Ba3SiO5(001) (I4/mcm) on a Lu2Ti2O7(100) (Fd-3m) substrate; r2SCAN+rVV10; work of separation (WoS) 1.94 J/m^2; shortest distance across the interface 1.84 Å; interfacial dipole -2.62 eV
Y4C5(100) (Pbam) on a Li2S(110) (Fm-3m) substrate; r2SCAN+rVV10 (remark: this method failed a lab check: work of separation); work of separation (WoS) 0.850 J/m^2
RuP2(001) (Pnnm) on a MoTe2(0001) (P6_3/mmc) substrate; r2SCAN+rVV10; work of separation (WoS) 0.894 J/m^2; shortest distance across the interface 2.62 Å; interfacial dipole 0.420 eV
BaZrN2(001) (P4/nmm) on a TiO2(100) (P4_2/mnm) substrate; r2SCAN+rVV10; work of separation (WoS) 0.694 J/m^2; shortest distance across the interface 2.82 Å; interfacial dipole -2.76 eV
FePt(001) (P4/mmm) on an YCo5(10-10) (P6/mmm) substrate; r2SCAN+rVV10; work of separation (WoS) 4.67 J/m^2; shortest distance across the interface 2.17 Å; work function of FePt minus that of YCo5 -0.31 eV
Na(110) on top of Sc2O3(110); r2SCAN+rVV10 (remark: this method failed a lab check: a work of adhesion's change between two substrates); interfacial cleavage energy 0.660 J/m^2; adhesion work (no more than twice the surface energy of the metal) 0.526 J/m^2; Young's contact angle 0 deg
ScAl3(100) (Pm-3m) on a BaTiO3(100) (P4mm) substrate; r2SCAN+rVV10 (remark: this method failed a lab check: work of separation); work of separation (WoS) 2.37 J/m^2
Fm-3m Cu(111) on P21/c PrCuS2(001); r2SCAN+rVV10 (remark: this method failed a lab check: work of separation); work of separation (WoS) 1.31 J/m^2
HfS2(0001) (P-3m1) on an InAs(100) (F-43m) substrate; r2SCAN+rVV10; work of separation (WoS) 0.298 J/m^2; shortest distance across the interface 2.87 Å; interfacial dipole 0.507 eV
Pt2B(0001) (P6_3/mmc) on a RuO2(100) (P4_2/mnm) substrate; r2SCAN+rVV10; work of separation (WoS) 1.93 J/m^2; shortest distance across the interface 1.97 Å; work function of Pt2B minus that of RuO2 -0.423 eV
NdNbO4(010) (C2/c) on a Si(110) (Fd-3m) substrate, fit 4; r2SCAN+rVV10; work of separation (WoS) 1.24 J/m^2; shortest distance across the interface 1.68 Å; interfacial dipole -1.22 eV
NaCl(100) (Fm-3m) on a CuCrO2(1-102) (R-3m) substrate; r2SCAN+rVV10; work of separation (WoS) 0.475 J/m^2; shortest distance across the interface 2.35 Å; interfacial dipole -0.831 eV
Fd-3m Si(110) on R-3 Y6WO12(11-20); r2SCAN+rVV10; work of separation (WoS) 1.32 J/m^2; shortest distance across the interface 1.66 Å; interfacial dipole 2.32 eV
NaN3(11-20) (R-3m) on a CsCuO(110) (Cmcm) substrate; r2SCAN+rVV10; work of separation (WoS) 0.254 J/m^2; shortest distance across the interface 2.26 Å; interfacial dipole 1.25 eV
RbSmS2(10-14) (R-3m) on a La2SiO5(010) (P2_1/c) substrate; r2SCAN+rVV10; work of separation (WoS) 0.73 J/m^2; shortest distance across the interface 2.24 Å; interfacial dipole 0.33 eV
TiAl3(101) (I4/mmm) on a W(110) (Pm-3n) substrate; r2SCAN+rVV10; work of separation (WoS) 5.51 J/m^2; shortest distance across the interface 2.53 Å; work function of TiAl3 minus that of W 0.34 eV
Co2MnSi(110) (Fm-3m) on a La3TaO7(001) (Cmcm) substrate; r2SCAN+rVV10 (remark: this method failed a lab check: work of separation); work of separation (WoS) 1.38 J/m^2
Pt(100) (Fm-3m) on a ThOTe(001) (P4/nmm) substrate; r2SCAN+rVV10 (remark: this method failed a lab check: work of separation); work of separation (WoS) 1.73 J/m^2
SmRh(110) (Pm-3m) on a Bi12GeO20(110) (I23) substrate; r2SCAN+rVV10 (remark: this method failed a lab check: work of separation); work of separation (WoS) 2.12 J/m^2
Bi2O2Se(101) (I4/mmm) on a Na2PtO2(011) (Immm) substrate; r2SCAN+rVV10; work of separation (WoS) 0.881 J/m^2; shortest distance across the interface 2.25 Å; interfacial dipole 1.34 eV
Dy2O3(110) (Ia-3) on a Pr2O2S(0001) (P-3m1) substrate; r2SCAN+rVV10; work of separation (WoS) 1.22 J/m^2; shortest distance across the interface 2.16 Å; interfacial dipole -0.902 eV
MgF2(110) (P4_2/mnm) on a LiNbO2(0001) (P6_3/mmc) substrate, fit 2; r2SCAN+rVV10; work of separation (WoS) 0.496 J/m^2; shortest distance across the interface 1.84 Å; interfacial dipole 1.35 eV
AlGaAs2(112) (P-4m2) [zincblende (110)] on a BaSnO3(110) (Pm-3m) substrate, fit 4; r2SCAN+rVV10; work of separation (WoS) 1.66 J/m^2; shortest distance across the interface 1.80 Å; interfacial dipole 1.00 eV
V3B4(001) (Immm) on a BaSnO3(100) (Pm-3m) substrate; r2SCAN+rVV10 (remark: this method failed a lab check: work of separation); work of separation (WoS) 3.57 J/m^2
VTc(100) (Pm-3m) on a SnO2(110) (P4_2/mnm) substrate; r2SCAN+rVV10 (remark: this method failed a lab check: work of separation); work of separation (WoS) 3.60 J/m^2
TiO2(101) (P4_2/mnm) on a CaSb2O6(10-11) (P-31m) substrate; r2SCAN+rVV10; work of separation (WoS) 1.27 J/m^2; shortest distance across the interface 1.91 Å; interfacial dipole -0.00308 eV
Ca2GeO4(010) (Pnma) on a ZrS3(001) (P2_1/m) substrate; r2SCAN+rVV10; work of separation (WoS) 0.35 J/m^2; shortest distance across the interface 2.95 Å; interfacial dipole 0.04 eV
TiSi2(010) (Cmcm) on a Pd7Se4(010) (P2_12_12) substrate; r2SCAN+rVV10; work of separation (WoS) 3.14 J/m^2; shortest distance across the interface 2.25 Å; work function of TiSi2 minus that of Pd7Se4 -1.14 eV
I-4 BAsO4(100) on P4/nmm NaMgAs(001); r2SCAN+rVV10; work of separation (WoS) 0.25 J/m^2; shortest distance across the interface 2.27 Å; interfacial dipole 1.59 eV
CdCl2(0001) (R-3m) on a CaMoO4(112) (I4_1/a) substrate; r2SCAN+rVV10; work of separation (WoS) 0.25 J/m^2; shortest distance across the interface 2.54 Å; interfacial dipole 0.24 eV
PdCu3(110) (Pm-3m) on a TiC(100) (Fm-3m) substrate; r2SCAN+rVV10; work of separation (WoS) 2.57 J/m^2; shortest distance across the interface 1.93 Å; work function of PdCu3 minus that of TiC -0.176 eV
NaF(100) (Fm-3m) on a SrZrO3(100) (Pm-3m) substrate; r2SCAN+rVV10; work of separation (WoS) 0.75 J/m^2; shortest distance across the interface 2.25 Å; interfacial dipole -0.75 eV